We ran vdW-DF-C09 on LiTaRhTl (space group F-43m) and found that its electron effective mass is 3.22 electron masses.
We ran r²SCAN+rVV10 on C₂₄H₁₂B₂N₄O₄ (space group P1̄, #2) and found that its electron effective mass is 2.90 electron masses.
We ran r²SCAN+rVV10 on lithium hexahydroxoplatinate(IV) (space group P3̄, #147) and found that its electron effective mass is 1.50 electron masses.
When C₁₉H₁₄Cl₂O₂ (space group P1̄, #2) is calculated with r²SCAN+rVV10, the electron effective mass is 14.00 electron masses.
We ran HISS on C₆H₄BCl₃N₂Se (space group C2/m, #12) (at 6 gigapascals) and found that its electron effective mass is 1.87 electron masses.
When BeTe₂Zn (space group Pna2₁, #33) is calculated with r²SCAN+rVV10, the electron effective mass is 0.47 electron masses.
When FrLi₃S₂ (space group P3̄m1, #164) is calculated with r²SCAN+SOC, the electron effective mass is 0.41 electron masses.